PET-MAD-S 1.6 (machine-learned potential) gives NaAlO2 (sodium aluminum dioxide) in No. 227 a cell volume V (Z = 8) of 502.1 Å³. HSE06+D3 gives Sb2TeS5 in Cmcm a conventional cell volume (32 atoms) of 909.8 Å³.